Computed values

WTi₃O₈ (space group C2/m) / PET-OMat-S (machine-learned potential) / unit-cell volume 266.9 Å³ / number of formula units Z 2
YAgAl (space group P-6m2) / optB86b-vdW / conventional cell volume (6 atoms) 127.5 Å³
BaMgC₂N₄ (space group P2/m) / PBEsol / conventional cell volume (8 atoms) 117.2 Å³
La₃TcO₇ (space group Cmcm) / r2SCAN / conventional cell volume (44 atoms) 640.6 Å³
LuYO₃ (space group P3m1) / revPBE / unit cell volume (Z = 1) 66.90 Å³ / volume per atom 13.38 Å³
Ge₂SiC (space group P3m1) / LDA / unit cell volume 138.0 Å³ / number of formula units Z 2
Au₂CuSn₄ (space group C2/m) / PBEsol / unit cell volume 308.6 Å³ / number of atoms in the cell 14 / volume per atom 22.04 Å³
NbCoNi (space group Cmcm) / SCAN+rVV10 / unit cell volume (Z = 4) 151.1 Å³
Sr₁₁CdSn₁₂O₂₄ (space group Amm2) / HSE06+D3 / volume of the conventional unit cell (Z = 2) 1887 Å³ / volume per atom 19.66 Å³
Ga4Sb3S4 (space group P312) / r2SCAN+D4 / unit cell volume (Z = 2) 599.7 Å³
ZrPd₂Sb (space group P6₃/mmc) / PBEsol / cell volume (8 atoms) 146.0 Å³
TiWCS₂ (space group P3m1) / r2SCAN+rVV10 / unit cell volume (Z = 1) 73.50 Å³
Co5Ni3 (space group Cmmm) / SevenNet-0 (machine-learned potential) / cell volume V (16 atoms) 173.1 Å³
orthorhombic YFeO3 (space group Pnma) / r2SCAN / cell volume 224.2 Å³ / number of atoms in the cell 20 / volume per atom 11.21 Å³
HfMoO₅ (space group I4mm) / MACE-MPA-0 (machine-learned potential) / volume of the conventional unit cell (14 atoms) 272.3 Å³
ZnSiTe₃ (space group C2/m) / r2SCAN / unit cell volume (20 atoms) 710.8 Å³
neodymium hafnate pyrochlore / r2SCAN / unit cell volume (Z = 8) 1215 Å³ / volume per atom 13.81 Å³
AuPdSn (space group Imm2) / HISS+SOC (remark: doubtful: it relaxed to a cell whose proportions differ from the given one's by over 8%) / cell volume V (Z = 2) 115.6 Å³
PbHgSnS3 (space group P3m1) / PBEsol / volume of the conventional unit cell 138.6 Å³ / number of formula units Z 1
BaSrZr₂O₆ (space group Cmmm) / SevenNet-l3i5 (machine-learned potential) / unit-cell volume 299.5 Å³ / number of atoms in the cell 20 / volume per atom 14.98 Å³
Ta₂MoCo₉ (space group R3m) / MACE-MPA-0 (machine-learned potential) / unit cell volume (hexagonal axes, 36 atoms) 430.7 Å³
Bi3AlN4 (space group P-43m) / revPBE / unit-cell volume 152.5 Å³ / number of formula units Z 1 / volume per atom 19.07 Å³
Hf₄TiN₅ (space group I4/mmm) / PBEsol / unit-cell volume 219.9 Å³ / number of atoms in the cell 20
InGaAl₂P₄ (space group R3m) / SevenNet-0 (machine-learned potential) / unit cell volume (hexagonal axes, 24 atoms) 530.9 Å³
K₂Mo₃Se₇ (space group P321) / r2SCAN / unit-cell volume (Z = 1) 314.8 Å³ / volume per atom 26.23 Å³
TiCrP (space group P-62m) / HSE06 / cell volume 111.6 Å³ / number of formula units Z 3
Al₂PSb (space group I-42d) / PET-MAD-S 1.6 (machine-learned potential) / volume of the conventional unit cell 393.5 Å³ / number of formula units Z 4
Rh7Si6Te8 (space group P21/c) / r2SCAN+rVV10 / conventional cell volume (42 atoms) 812.7 Å³
SrTiTeO6 (space group P312) / HSE06 / unit cell volume (9 atoms) 125.0 Å³
HfTi2Ru3Al6 (space group Imm2) / LDA / unit cell volume (24 atoms) 343.1 Å³
Fe₅CoPt₄ (space group Pmmm) / PET-OMat-S (machine-learned potential) / cell volume V 135.0 Å³ / number of atoms in the cell 10
RhBO3 (space group C2/c) / r2SCAN / cell volume 362.0 Å³ / number of atoms in the cell 40